Calculated properties

Task: estimate the r²SCAN+rVV10 result for orthorhombic Ra$_2$MgP$_2$ (space group Cmc2$_1$).
Answer: energy above the ground-state hull 17 meV atom⁻¹, cohesive energy 3.51 eV/atom, D$_{calc}$ 5.51 g/cm³ and ΔE$_f$ with SOC -1.065 eV/atom